First-principles data

* Hf-Ta-Co-Zn compound HfTa2Co3Zn6 (Cmm2): PET-OMat-S (machine-learned potential) bulk modulus 121 GPa
* Sc2S3 (discandium trisulfide) (R-3c): PET-OMAD-S (machine-learned potential) bulk modulus 83 GPa
* C12H11N3 (P21): r2SCAN+rVV10 bulk modulus 13 GPa
* lithium zirconium oxide Li6Zr2O7 (C2/c): r2SCAN bulk modulus 117 GPa
* In3CrO6 (Ia-3): r2SCAN bulk modulus 180 GPa
* V-Ru-Zn compound V3Ru4Zn (R-3m): PBEsol bulk modulus 266 GPa
* NiNb4S8 (P63/mmc): r2SCAN bulk modulus 80 GPa
* CsIO3 (caesium iodate) (Pmn21): r2SCAN bulk modulus 23 GPa
* CaAg2Zn3 (P6/mmm): r2SCAN bulk modulus 76 GPa
* Bi6O12Te (R-3): r2SCAN bulk modulus 70 GPa
* As2Ba3P4Sr3 (P-62m): r2SCAN+rVV10 bulk modulus 44 GPa
* L12 Ni3Ge (Pm-3m): r2SCAN+rVV10 bulk modulus 223 GPa